First-principles data

Sn<sub>3</sub>IrLa<sub>4</sub> (space group Pmm2) was studied in r²SCAN, where its energy above hull (E<sub>hull</sub>) equals 92 meV/atom, its cohesive energy of the solid equals 4.90 eV atom⁻¹, its electronic DOS g(E<sub>F</sub>) equals 0.80 per eV per atom, its γ<sub>band</sub> equals 15.04 mJ/(mol K²), its D<sub>calc</sub> equals 7.57 g cm⁻³ and its energy of formation including the spin-orbit interaction equals -0.819 eV atom⁻¹. Within r²SCAN, AlFe<sub>2</sub>VB<sub>4</sub> (space group Pmmm) is found to have an energy above hull (E<sub>hull</sub>) of 3 meV/atom, a cohesive energy of the solid of 5.78 eV atom⁻¹, an electronic DOS g(E<sub>F</sub>) of 0.21 per eV per atom, a γ<sub>band</sub> of 4.00 mJ/(mol K²) and a D<sub>calc</sub> of 5.63 g cm⁻³. Co<sub>2</sub>YSi (space group Cmcm) was studied in PBEsol+DMFT, where its linear specific heat coefficient γ equals 9.340 mJ/(mol K²). Within r²SCAN, SrB<sub>2</sub>S<sub>4</sub> (space group R-3) is found to have a constant-volume heat capacity at 50 K of 44.1 J/(mol K), a constant-volume heat capacity at 100 K of 77.7 J/(mol K), a constant-volume heat capacity at 200 K of 114.1 J/(mol K), a constant-volume heat capacity at 298 K of 133.7 J/(mol K), a constant-volume heat capacity at 600 K of 159.6 J/(mol K) and a constant-volume heat capacity at 1000 K of 168.7 J/(mol K).